{"compound": "AlMg2Pt3", "space_group": "P-3m1", "method": "DFT-r2SCAN", "ρλ product along the least favorable axis [×10⁻¹⁶ Ω m²]": 8.98}
{"compound": "CoGeMg", "space_group": "Pnma", "method": "DFT-r2SCAN", "ρλ product along the least favorable axis [×10⁻¹⁶ Ω m²]": 50.4}
{"compound": "Ag5MgSc4", "space_group": "P4/mmm", "method": "DFT-r2SCAN", "ρλ product along the least favorable axis [×10⁻¹⁶ Ω m²]": 13.6}
{"compound": "Sc2AgIn", "space_group": "P4/mmm", "method": "DFT-r2SCAN", "ρλ product along the least favorable axis [×10⁻¹⁶ Ω m²]": 15.8}
{"compound": "GaNi3Te2", "space_group": "P63/mmc", "method": "r2SCAN+rVV10", "ρλ product along the least favorable axis [×10⁻¹⁶ Ω m²]": 77.1}
{"compound": "MnP2RuSr", "space_group": "I-4m2", "method": "DFT-r2SCAN", "ρλ product along the least favorable axis [×10⁻¹⁶ Ω m²]": 91.6}
{"compound": "B2Co5GaZn2", "space_group": "P4/mbm", "method": "DFT-r2SCAN", "ρλ product along the least favorable axis [×10⁻¹⁶ Ω m²]": 24.7}
{"compound": "BaPd3Ga2", "space_group": "P6/mmm", "method": "DFT-r2SCAN", "ρλ product along the least favorable axis [×10⁻¹⁶ Ω m²]": 59.9}
{"compound": "Fe3Sc2Sn", "space_group": "P63/mmc", "method": "DFT-r2SCAN", "ρλ product along the least favorable axis [×10⁻¹⁶ Ω m²]": 54.6}
{"compound": "Sc3NiAl5", "space_group": "P-62m", "method": "DFT-r2SCAN", "ρλ product along the least favorable axis [×10⁻¹⁶ Ω m²]": 25.9}
{"compound": "CuMg2Sc3", "space_group": "P4/mmm", "method": "DFT-r2SCAN", "ρλ product along the least favorable axis [×10⁻¹⁶ Ω m²]": 18.7}
{"compound": "CMn2Si2Th2", "space_group": "C2/m", "method": "DFT-r2SCAN", "ρλ product along the least favorable axis [×10⁻¹⁶ Ω m²]": 33.3}
{"compound": "Fe2HoSi2", "space_group": "I4/mmm", "method": "DFT-r2SCAN", "ρλ product along the least favorable axis [×10⁻¹⁶ Ω m²]": 25.4, "spin polarization of the current [%]": 85}
{"compound": "ScTiZr", "space_group": "Cmcm", "method": "DFT-r2SCAN", "ρλ product along the least favorable axis [×10⁻¹⁶ Ω m²]": 74.3}
{"compound": "CoPdTa", "space_group": "Cmcm", "method": "DFT-r2SCAN", "ρλ product along the least favorable axis [×10⁻¹⁶ Ω m²]": 22.2}
{"compound": "Al3AuTi2", "space_group": "P63/mmc", "method": "DFT-r2SCAN", "ρλ product along the least favorable axis [×10⁻¹⁶ Ω m²]": 29.3, "spin polarization of the current [%]": -32}
{"compound": "Ba3Nb2O7", "space_group": "I4/mmm", "method": "DFT-r2SCAN", "ρλ product along the least favorable axis [×10⁻¹⁶ Ω m²]": 259}
{"compound": "MoSi6Ti2", "space_group": "C222", "method": "DFT-r2SCAN", "ρλ product along the least favorable axis [×10⁻¹⁶ Ω m²]": 24.3}
{"compound": "HfZrPd4In2", "space_group": "P-6m2", "method": "DFT-r2SCAN", "ρλ product along the least favorable axis [×10⁻¹⁶ Ω m²]": 15.2}
{"compound": "holmium nickel borocarbide", "space_group": "I4/mmm", "method": "DFT-r2SCAN", "ρλ product along the least favorable axis [×10⁻¹⁶ Ω m²]": 11.4}
{"compound": "Ni2ScZr3", "space_group": "Pmc21", "method": "DFT-r2SCAN", "ρλ product along the least favorable axis [×10⁻¹⁶ Ω m²]": 30.8}
{"compound": "Ag3Bi2Pd4", "space_group": "P-3m1", "method": "DFT-r2SCAN", "ρλ product along the least favorable axis [×10⁻¹⁶ Ω m²]": 22.4}
{"compound": "C5Hf6", "space_group": "C2/m", "method": "DFT-r2SCAN", "ρλ product along the least favorable axis [×10⁻¹⁶ Ω m²]": 29.4}
{"compound": "PaHSeI", "space_group": "R3m", "method": "r2SCAN+rVV10", "ρλ product along the least favorable axis [×10⁻¹⁶ Ω m²]": 196, "spin polarization of the current [%]": 100}